{"formula": "monoclinic I4 Mg1 Pb1", "sg": "C2/m, No. 12", "xc": "HSE06", "theoretical monolayer band gap [eV]": 3.45}
{"formula": "orthorhombic Br1 Lu1 S1", "sg": "Pmmn, No. 59", "xc": "HSE06", "theoretical monolayer band gap [eV]": 3.98}
{"formula": "triclinic Ag1 Nb1 S3", "sg": "P1̄, No. 2", "xc": "r²SCAN+rVV10", "theoretical monolayer band gap [eV]": 0.23, "theoretical monolayer direct band gap [eV]": 0.57}
{"formula": "InBr2F", "sg": "Immm", "xc": "HSE06", "theoretical monolayer band gap [eV]": 4.22}
{"formula": "triclinic P1 S3 Te1 Y1", "sg": "P1̄, No. 2", "xc": "HSE06", "theoretical monolayer band gap [eV]": 2.25}
{"formula": "monoclinic Cl1 In1 S1", "sg": "P2₁/c, No. 14", "xc": "HSE06", "theoretical monolayer band gap [eV]": 4.03}
{"formula": "monoclinic Br2 F8 K1", "sg": "C2/m, No. 12", "xc": "HSE06", "theoretical monolayer band gap [eV]": 1.44}
{"formula": "AuSeO3", "sg": "P-1", "xc": "HSE06", "theoretical monolayer band gap [eV]": 2.19}
{"formula": "monoclinic As1 P1", "sg": "P2/m, No. 10", "xc": "HSE06", "theoretical monolayer band gap [eV]": 1.53}
{"formula": "rhombohedral As1 O3 Tl1", "sg": "R3̄, No. 148", "xc": "HSE06", "theoretical monolayer band gap [eV]": 4.52}
{"formula": "rhombohedral As1 Ge1", "sg": "R3̄m, No. 166", "xc": "HSE06", "theoretical monolayer band gap [eV]": 1.92}
{"formula": "Pd3IrSe8", "sg": "R-3m", "xc": "r²SCAN+rVV10", "theoretical monolayer band gap [eV]": 0.00, "theoretical single-layer bandgap for one spin direction [eV]": 0.80}
{"formula": "triclinic Ba1 F12 Os2", "sg": "P1̄, No. 2", "xc": "HSE06", "theoretical monolayer band gap [eV]": 3.76}
{"formula": "monoclinic C₂H₈CuMoN₂O₄", "sg": "P2₁/c, No. 14", "xc": "HSE06", "theoretical monolayer band gap [eV]": 3.91}
{"formula": "monoclinic Pd1 Pt1 Te4", "sg": "P2/m, No. 10", "xc": "HSE06", "theoretical monolayer band gap [eV]": 0.47}
{"formula": "monoclinic Cr1 P1 S3 Te1", "sg": "C2/m, No. 12", "xc": "HSE06", "theoretical monolayer band gap [eV]": 2.14}